First-principles data

tetragonal PdPtW6 (#123) was studied in SevenNet-0 (machine-learned potential), where its cell volume V (Z = 1) equals 127.4 Å³.